DFT results

* Ru₅Rh [P3̄m1, No. 164]: PET-OMat-S (machine-learned potential) unit cell volume 165.8 Å³, number of atoms in the cell 12, volume per atom 13.81 Å³